Q: What does r2SCAN meta-GGA give for K2Au3 (space group Immm, orthorhombic)?
A: The volume of the unit cell is 270.6 Å³ and the number of atoms in the cell is 10.

Task: estimate the r2SCAN meta-GGA result for Ni2W(CN)8 (space group I4/mcm, tetragonal).
Answer: volume of the conventional unit cell (76 atoms) 1492 Å³

Task: estimate the r2SCAN+rVV10 result for Zn3Ga2Se6 (space group P3m1, trigonal).
Answer: cell volume (11 atoms) 249.6 Å³

Task: estimate the MACE-MPA-0 (machine-learned potential) result for Ti2TaNbNi2Al10 (space group I4/mmm, tetragonal).
Answer: volume of the unit cell (32 atoms) 483.7 Å³

Q: What does HSE06 hybrid DFT give for Cs2AuBi (space group Cmcm)?
A: The volume of the conventional unit cell (Z = 4) is 725.8 Å³ and the volume per atom is 45.36 Å³.

Q: What does HSE06 hybrid DFT give for MgZrO3 (space group R3c, rhombohedral)?
A: The conventional cell volume (hexagonal axes) is 343.3 Å³, the number of atoms in the cell is 30 and the volume per atom is 11.44 Å³.

Task: estimate the r2SCAN meta-GGA result for Ta3Nb4Zn (space group P4/mmm).
Answer: unit cell volume 139.9 Å³, number of atoms in the cell 8 and volume per atom 17.49 Å³

Task: estimate the DFT (PBEsol) result for V (space group Pm-3n, cubic).
Answer: conventional cell volume 105.7 Å³, number of atoms in the cell 8 and volume per atom 13.21 Å³

Task: estimate the PET-MAD-S 1.6 (machine-learned potential) result for In4Al2P5As (space group Pmm2, orthorhombic).
Answer: unit cell volume 291.4 Å³ and number of formula units Z 1

Q: What does r2SCAN meta-GGA give for CsRbCdH4 (space group Cmcm)?
A: The unit cell volume is 663.9 Å³ and the number of atoms in the cell is 28.

Q: What does MACE-MPA-0 (machine-learned potential) give for Ag2HgGeTe4 (space group I-42m)?
A: The volume of the unit cell is 538.3 Å³ and the number of formula units Z is 2.

Task: estimate the r2SCAN+rVV10 result for LiFeSe2 (space group P1, triclinic).
Answer: unit cell volume 362.6 Å³ and number of atoms in the cell 16